Formula; Space group; Theory; Result
Y2MgAu3Zn4; P-4m2; r²SCAN; "conventional cell volume (10 atoms) 192.8 Å³; volume per atom 19.28 Å³"
Y4AlGa3O12; P-1; GGA-PBEsol; "conventional cell volume 215.0 Å³; number of formula units Z 1"
LaPtSi; I4_1md; SevenNet-0 (machine-learned potential); unit cell volume (12 atoms) 268.7 Å³
Cu3Au-type ZrIr3; -; LDA; "cell volume 60.29 Å³; number of atoms in the cell 4; volume per atom 15.07 Å³"